DFT results

Within r²SCAN+rVV10, BaNiSi in P4/nmm is found to have an Im ε_inter at ħω = 3 eV of 5.8 and an Im ε_inter at ħω = 5 eV of 6.0.